Calculated properties

When a MgI₂/BiITe van der Waals heterostructure is calculated with r²SCAN+rVV10 with HSE06 band edges, the electron barrier from the lower sheet into the upper is 2.07 eV.
We ran r²SCAN+rVV10 with HSE06 band edges on a HfS₂/In2Se3-oct van der Waals heterostructure and found that its electron barrier from the lower sheet into the upper is 0.540 eV.
We ran r²SCAN+rVV10 with HSE06 band edges on an In2Se3-oct/arsenene van der Waals heterostructure and found that its electron barrier from the lower sheet into the upper is -1.61 eV.
When a BiOCl/GeI₂ van der Waals heterostructure is calculated with r²SCAN+rVV10 with HSE06 band edges, the electron barrier from the lower sheet into the upper is -1.11 eV.